Computed values

r2SCAN meta-GGA gives RhPTe (space group P213) (at 600 K) a κph of 11 W/mK, a κ_lat without phonon-isotope scattering of 11 W/mK, a lattice thermal conductivity at a grain size of 100 nm of 6.3 W/mK, a lattice contribution to the thermal diffusivity of 5.2 mm²/s, a volumetric specific heat at constant volume of 2.17 MJ/(m³ K) and a heat-capacity-weighted anharmonic linewidth-to-frequency ratio in percent of 0.69.